First-principles data

r2SCAN gives BaHfAg4 (Pmma) a cell volume V (Z = 12) of 1772 Å³.
r2SCAN predicts that MgMnRh2 (P4/mmm, #123) has a volume of the unit cell (Z = 1) of 57.12 Å³.
PBEsol gives Zr3CuAl3Sn2 (P-62m, #189) a unit cell volume of 167.8 Å³, a number of atoms in the cell of 9 and a volume per atom of 18.64 Å³.
SevenNet-0 (machine-learned potential) gives CuCo2O2S2 (Imma, #74) (remark: doubtful: it relaxed to a cell whose proportions differ from the given one's by over 8%) a cell volume of 313.6 Å³ and a number of formula units Z of 4.
r2SCAN predicts that K2Zn2O3 (P2_1/c, #14) has a conventional cell volume (14 atoms) of 207.1 Å³ and a volume per atom of 14.79 Å³.
r2SCAN predicts that NaPo6Te2 (P-3m1, #164) has a unit cell volume (Z = 1) of 321.1 Å³.
r2SCAN predicts that AcHfN2 (R-3m, #166) has a volume of the unit cell (hexagonal axes) of 182.5 Å³ and a number of formula units Z of 3.
vdW-DF3-opt2 gives Co2Al2Si (P-3m1, #164) a volume of the unit cell of 63.82 Å³ and a number of atoms in the cell of 5.
r2SCAN predicts that YMoN3 (Pna2_1, #33) has a cell volume V (20 atoms) of 243.6 Å³.
MACE-MPA-0 (machine-learned potential) predicts that TiSi2 (Fm-3m, #225) has a cell volume (Z = 4) of 199.0 Å³.
PBEsol gives fluorite-type ScH2 (Fm-3m) a cell volume (Z = 4) of 105.5 Å³.
PBEsol predicts that HfPt8 (I4/mmm, #139) has a unit cell volume (Z = 2) of 276.1 Å³ and a volume per atom of 15.34 Å³.
PBEsol0 predicts that InGa2Al2N5 (Imm2) has a conventional cell volume of 228.9 Å³, a number of formula units Z of 2 and a volume per atom of 11.44 Å³.
PBEsol predicts that BaZnBiH (P3m1, #156) has a volume of the conventional unit cell of 94.33 Å³ and a number of atoms in the cell of 4.
PBE predicts that zinc-blende GaP (F-43m, #216) has a unit cell volume of 167.3 Å³ and a number of formula units Z of 4.
MACE-MPA-0 (machine-learned potential) gives LaAlPAs (P3m1, #156) a unit cell volume of 113.6 Å³ and a number of formula units Z of 1.